{"compound": "scheelite-type VScO4", "space_group": "I41/a, #88", "method": "r²SCAN", "lowest optical phonon at the zone centre (negative if imaginary) [cm⁻¹]": 184.6, "mean lattice thermal conductivity at 300 K [W/(m K)]": 5.357, "lattice thermal conductivity across the c axis at 300 K [W/(m K)]": 5.994, "lattice thermal conductivity along the c axis at 300 K [W/(m K)]": 4.082, "mean lattice thermal conductivity at 300 K with a single isotope of each element [W/(m K)]": 5.359}
{"compound": "marcasite-type RuSb2", "method": "HSE06", "lowest optical phonon at the zone centre (negative if imaginary) [cm⁻¹]": 94.90}
{"compound": "monoclinic Bi2HgF8", "space_group": "C2/m, #12", "method": "r²SCAN", "lowest optical phonon at the zone centre (negative if imaginary) [cm⁻¹]": 50.93}
{"compound": "orthorhombic TaPSe", "space_group": "Immm, #71", "method": "optB88-vdW", "lowest optical phonon at the zone centre (negative if imaginary) [cm⁻¹]": 94.48}